[r2SCAN] IrNi5Co2 (space group I4/mmm, tetragonal): volume of the unit cell (16 atoms) = 180.4 Å³, volume per atom = 11.27 Å³
[MACE-MPA-0 (machine-learned potential)] Sr2BaH3O3Br3 (space group R3, rhombohedral): volume of the unit cell (hexagonal axes) = 768.9 Å³, number of atoms in the cell = 36
[r2SCAN+rVV10] Y5Ir3 (space group P63/mcm): volume of the unit cell = 369.0 Å³, number of atoms in the cell = 16
[PET-MAD-S 1.6 (machine-learned potential)] In4CSeS (space group Imma, orthorhombic): volume of the unit cell = 668.6 Å³, number of atoms in the cell = 28, volume per atom = 23.88 Å³
[r2SCAN] SnIn2ZnP4 (space group Pmm2, orthorhombic): volume of the unit cell (8 atoms) = 193.7 Å³
[MS-B86bl] Ag8Mg4CaSr (space group P4/mmm, tetragonal): volume of the unit cell = 295.6 Å³, number of formula units Z = 1
[r2SCAN+D3(BJ)] Sb (space group R-3m): volume of the unit cell (hexagonal axes, 12 atoms) = 388.2 Å³, volume per atom = 32.35 Å³
[HSE06] Zn2PAt (space group I-42d, tetragonal): volume of the unit cell = 434.2 Å³, number of formula units Z = 4, volume per atom = 27.14 Å³
[r2SCAN] Zn2Zr (space group P6_3/mmc, hexagonal): volume of the unit cell = 100.9 Å³, number of formula units Z = 2, volume per atom = 16.82 Å³
[PBE] In4PN3 (space group P-43m, cubic): volume of the unit cell = 147.1 Å³, number of atoms in the cell = 8
[r2SCAN] Zr7La8SrN16 (space group P-1, triclinic): volume of the unit cell (32 atoms) = 481.3 Å³, volume per atom = 15.04 Å³
[PET-MAD-S 1.6 (machine-learned potential)] WTaCN (space group R3m, rhombohedral): volume of the unit cell (hexagonal axes, Z = 3) = 129.1 Å³
[PBEsol] Zn2Hg2BeS5 (space group R3m, rhombohedral): volume of the unit cell (hexagonal axes, 30 atoms) = 612.7 Å³
[SevenNet-0 (machine-learned potential)] SnY (space group Cmcm, orthorhombic): volume of the unit cell (Z = 4) = 224.6 Å³
[r2SCAN+rVV10] MoTcTe2 (space group P-6): volume of the unit cell (Z = 3) = 318.7 Å³
[CAM-B3LYP] ThZnLi2Te4 (space group P2/m, monoclinic): volume of the unit cell = 233.3 Å³, number of formula units Z = 1, volume per atom = 29.16 Å³